Computed values

Q: What does r²SCAN give for monoclinic AlF$_{4}$Na [C2]?
A: The theoretical density is 2.62 g/cm3, the ΔE vs. competing phases is 33 meV per atom and the crystal binding energy relative to isolated atoms is 4.94 eV atom⁻¹.

Q: What does GGA-PBEsol give for trigonal Br$_{2}$ClCs$_{3}$ [P$\bar{3}$m1]?
A: The low-frequency dielectric constant is 8.6.

Task: estimate the r²SCAN result for hexagonal AuBaBi [P6$_{3}$/mmc].
Answer: theoretical density 9.10 g/cm3, crystal binding energy relative to isolated atoms 3.51 eV atom⁻¹ and density of states at the Fermi level 0.039 per eV per atom

Task: estimate the r²SCAN+U result for rhombohedral Cl$_{6}$Rb$_{3}$Sc [R$\bar{3}$m] (spin polarization neglected).
Answer: ΔE$_{f}$ -2.34 eV atom⁻¹

Q: What does r²SCAN give for hexagonal CrKO$_{2}$ [P6$_{3}$/mmc]?
A: The theoretical density is 4.29 g/cm3 and the crystal binding energy relative to isolated atoms is 4.66 eV atom⁻¹.

Q: What does PET-OMAD-S (machine-learned potential) give for rutile GeO$_{2}$ [P4$_{2}$/mnm] (under biaxial strain of +4.5% in the (100) plane)?
A: The E$_{strain}$ is 44.76 meV per atom and the average of the two in-plane principal stresses (tension taken as positive) is 16.37 GPa.

Q: What does r²SCAN+rVV10 give for tetragonal SeTeZn$_{2}$ [I$\bar{4}$2d]?
A: The theoretical density is 5.57 g/cm3, the ΔE vs. competing phases is 14 meV per atom and the crystal binding energy relative to isolated atoms is 2.81 eV atom⁻¹.

Task: estimate the PET-OMAD-S (machine-learned potential) result for the (100) surface of monoclinic GeSi$_{3}$TiV [C2] (d$_{slab}$ = 8.3 Å).
Answer: surface energy 1.92 J/m2

Q: What does LDA give for tetragonal InN$_{2}$Sc [P$\bar{4}$m2] (lattice parameters set to InGaN$_{2}$ values) (remark: without LO-TO splitting)?
A: The maximum zone-center phonon frequency (no LO-TO splitting) is 697 1/cm.

Task: estimate the r²SCAN, of the electrons alone, at long wavelengths result for monoclinic B$_{3}$BiS$_{6}$ [P2$_{1}$/c].
Answer: birefringence Δn 0.498 and index of refraction 2.324

Task: estimate the GGA-PBE result for tetragonal Br$_{5}$CdCs$_{3}$ [I4/mcm].
Answer: theoretical density 3.84 g/cm3, ΔE vs. competing phases 4 meV per atom and crystal binding energy relative to isolated atoms 2.62 eV atom⁻¹

Q: What does HSE06+D3 give for C4O2S4 [P21/c]?
A: The calculated E$_{g}$^dir is 2.35 eV and the theoretical density is 2.10 g/cm3.